DFT results

1. tetragonal GeS₄Si in I4̄, #82, point defect Va(S): DD-RSH-CAM (2+/0) CTL above the VBM 1.48 eV, (2+/0) CTL below the CBM 2.86 eV, (0/−) CTL above the VBM 3.29 eV, (0/−) CTL below the CBM 1.05 eV, (−/2−) CTL above the VBM 3.60 eV, (−/2−) CTL below the CBM 0.74 eV
2. m-hafnium oxide, (Va(Hf) + Ti(Hf)) complex: PBE0 (remark: the host may rearrange around Ti_Hf–v_Hf(-1); the host may rearrange around Ti_Hf–v_Hf(-2); Ti_Hf–v_Hf can rearrange into a lower defect) (−/2−) CTL above the VBM 2.35 eV
3. triclinic Mg₄N₄Zr in P1̄, #2, point defect Nb(Zr): r2SCAN with HSE06 band edges (remark: further charges may be stable; Its formation energy is below zero at every Fermi level, so either the crystal takes up this defect in bulk, or a competing phase that would limit it isn't listed) (+/0) CTL above the VBM 2.38 eV, (+/0) CTL below the CBM 0.03 eV
4. orthorhombic Ag₂F₂O₆Se₂Zr in Cmce, #64, point defect Zr(Ag), Wyckoff position 8d at (0.22, 0, 0): hybrid DFT (HSE06) (remark: further charges may be stable) (3+/+) CTL above the VBM 1.45 eV, (3+/+) CTL below the CBM 2.30 eV
5. orthorhombic BaGaNdO₄ in P2₁2₁2₁, #19, point defect Zr(Nd): hybrid DFT (HSE06) (remark: 4f levels left out) (+/−) CTL above the VBM 4.11 eV, (+/−) CTL below the CBM 1.37 eV
6. KLiYF5 in P21/c, interstitial Y: hybrid DFT (HSE06) (2+/+) CTL above the VBM 6.94 eV, (2+/+) CTL below the CBM 2.63 eV, (+/0) CTL above the VBM 8.19 eV, (+/0) CTL below the CBM 1.37 eV
7. orthorhombic CuHf₂LaN₄ in Cmcm, #63, point defect Nb(Hf): hybrid DFT (HSE06) (+/0) CTL above the VBM 0.79 eV, (+/0) CTL below the CBM 0.22 eV, (0/−) CTL above the VBM 0.92 eV, (0/−) CTL below the CBM 0.09 eV
8. tetragonal Al₃As₂CuSe₂ in P4̄m2, #115, point defect Fe(Cu): hybrid DFT (HSE06) (+/0) CTL above the VBM 1.41 eV, (+/0) CTL below the CBM 0.62 eV
9. tetragonal AgCdCuSiTe₄ in I4̄, #82, point defect Va(Ag): r2SCAN+rVV10 with HSE06 band edges (0/−) CTL above the VBM 0.04 eV, (0/−) CTL below the CBM 1.13 eV
10. GaLiO₆Si₂ clinopyroxene in C2/c, #15, point defect Va(O), on the 8f position with (x, y, z) = (0.13, 0.26, 0.67): DD-RSH-CAM (remark: further charges may be stable; The perfect crystal gains by a distortion that a defect or a carrier set off in another calculation, so it is probably unstable at 0 K, and these numbers are for the undistorted form) (2+/0) CTL above the VBM 5.38 eV, (2+/0) CTL below the CBM 3.44 eV
11. cubic Be₃Se₄Zn in P4̄3m, #215, point defect Se(Zn): r2SCAN with HSE06 band edges (remark: further charges may be stable) (2+/+) CTL above the VBM 0.45 eV, (2+/+) CTL below the CBM 3.11 eV, (+/0) CTL above the VBM 1.05 eV, (+/0) CTL below the CBM 2.51 eV, (0/2−) CTL above the VBM 2.25 eV, (0/2−) CTL below the CBM 1.31 eV
12. monoclinic palladium sulfate in C2/c, #15, point defect Liᵢ: hybrid DFT (HSE06) (remark: further charges may be stable) (+/0) CTL above the VBM 2.04 eV, (+/0) CTL below the CBM 1.11 eV
13. tetragonal AlBCu₂S₄ in I4̄, #82, point defect Be(B): r2SCAN with HSE06 band edges (remark: further charges may be stable) (0/−) CTL above the VBM 0.88 eV, (0/−) CTL below the CBM 2.12 eV
14. monoclinic Bi₃In₅S₁₂ in C2/m, #12, point defect Va(In), on the 2c site with fractional coordinates (0, 0, 0.5): hybrid DFT (HSE06) (remark: further charges may be stable) (+/3−) CTL above the VBM 0.67 eV, (+/3−) CTL below the CBM 1.42 eV
15. Cu2ZnSiTe2S2 in C2, Li on Zn's site: r2SCAN with HSE06 band edges (0/−) CTL above the VBM 0.08 eV, (0/−) CTL below the CBM 1.70 eV
16. tetragonal bismuth oxychloride in P4/nmm, #129, vanadium replacing Bi: DD-RSH-CAM (remark: further charges may be stable) (2+/+) CTL above the VBM 0.62 eV, (2+/+) CTL below the CBM 3.44 eV, (+/0) CTL above the VBM 1.13 eV, (+/0) CTL below the CBM 2.93 eV, (0/−) CTL above the VBM 3.01 eV